zinc-blende cadmium(II) telluride; ensemble Monte Carlo (on r2SCAN's valleys corrected by HSE06); mean velocity of electrons over their first 50 nm at 20 kV/cm 1.48 10⁷ cm/s; drift velocity of electrons at 20 kV/cm 1.138 10⁷ cm/s